DFT results

- YNiBi [P6$_3$mc]: r2SCAN meta-GGA convex hull distance ΔE$_{hull}$ 99 meV/atom, cohesive energy E$_c$ 4.34 eV atom⁻¹, density of states at the Fermi level 0.08 per eV per atom, unrenormalised electronic heat capacity coefficient 0.60 mJ/(mol K²), density 9.06 g/cc, DFT+SOC formation energy -0.620 eV atom⁻¹
- PdAl3 [P21/m]: r2SCAN meta-GGA convex hull distance ΔE$_{hull}$ 46 meV/atom, cohesive energy E$_c$ 4.18 eV atom⁻¹, density of states at the Fermi level 0.28 per eV per atom, unrenormalised electronic heat capacity coefficient 2.60 mJ/(mol K²), density 4.98 g/cc; vs experiment: PdAl3 (phase not stated): density = 4.583 g/cm³ (X-ray)
- HfNi$_{12}$Zn$_3$ [P4/mmm]: r2SCAN meta-GGA convex hull distance ΔE$_{hull}$ 23 meV/atom, cohesive energy E$_c$ 4.36 eV atom⁻¹, density of states at the Fermi level 0.63 per eV per atom, unrenormalised electronic heat capacity coefficient 23.7 mJ/(mol K²), density 9.80 g/cc, DFT+SOC formation energy -0.198 eV atom⁻¹
- Y$_6$RhIn$_2$ [P$\bar{6}$2m]: r2SCAN meta-GGA convex hull distance ΔE$_{hull}$ 32 meV/atom, cohesive energy E$_c$ 4.44 eV atom⁻¹, density of states at the Fermi level 0.85 per eV per atom, unrenormalised electronic heat capacity coefficient 17.91 mJ/(mol K²), density 5.70 g/cc
- Y2Rh3GaSi4 [P-4m2]: r2SCAN meta-GGA convex hull distance ΔE$_{hull}$ 73 meV/atom, cohesive energy E$_c$ 5.56 eV atom⁻¹, density of states at the Fermi level 0.40 per eV per atom, unrenormalised electronic heat capacity coefficient 9.4 mJ/(mol K²), density 6.65 g/cc
- Zr$_3$Mn$_2$In$_3$ [P$\bar{6}$2m]: r2SCAN meta-GGA convex hull distance ΔE$_{hull}$ 48 meV/atom, cohesive energy E$_c$ 4.12 eV atom⁻¹, density of states at the Fermi level 0.46 per eV per atom, unrenormalised electronic heat capacity coefficient 8.72 mJ/(mol K²), density 7.42 g/cc
- CeAsOSe$_2$ [P2$_1$/m]: r2SCAN meta-GGA convex hull distance ΔE$_{hull}$ 15 meV/atom, cohesive energy E$_c$ 4.70 eV atom⁻¹, density of states at the Fermi level 0.67 per eV per atom, unrenormalised electronic heat capacity coefficient 7.85 mJ/(mol K²), density 5.80 g/cc
- Ca$_8$Ir$_2$Cu [Cm]: r2SCAN meta-GGA convex hull distance ΔE$_{hull}$ 75 meV/atom, cohesive energy E$_c$ 3.35 eV atom⁻¹, density of states at the Fermi level 0.45 per eV per atom, unrenormalised electronic heat capacity coefficient 11.8 mJ/(mol K²), density 3.93 g/cc, DFT+SOC formation energy -0.172 eV atom⁻¹
- LaRh$_2$As$_2$ [C2/m]: r2SCAN meta-GGA convex hull distance ΔE$_{hull}$ 60 meV/atom, cohesive energy E$_c$ 5.12 eV atom⁻¹, density of states at the Fermi level 0.43 per eV per atom, unrenormalised electronic heat capacity coefficient 5.05 mJ/(mol K²), density 8.47 g/cc
- YCoP [I4$_1$md]: r2SCAN meta-GGA convex hull distance ΔE$_{hull}$ 163 meV/atom, cohesive energy E$_c$ 5.16 eV atom⁻¹, density of states at the Fermi level 0.72 per eV per atom, unrenormalised electronic heat capacity coefficient 5.10 mJ/(mol K²), density 5.91 g/cc
- Sr$_3$BiTe$_4$ [I4/mmm]: r²SCAN+rVV10 convex hull distance ΔE$_{hull}$ 78 meV/atom, cohesive energy E$_c$ 3.81 eV atom⁻¹, density of states at the Fermi level 0.10 per eV per atom, unrenormalised electronic heat capacity coefficient 1.92 mJ/(mol K²), density 5.62 g/cc, DFT+SOC formation energy -1.522 eV atom⁻¹
- Sr$_4$Pd$_3$P [Pmm2]: r2SCAN meta-GGA convex hull distance ΔE$_{hull}$ 50 meV/atom, cohesive energy E$_c$ 3.63 eV atom⁻¹, density of states at the Fermi level 0.39 per eV per atom, unrenormalised electronic heat capacity coefficient 7.44 mJ/(mol K²), density 5.32 g/cc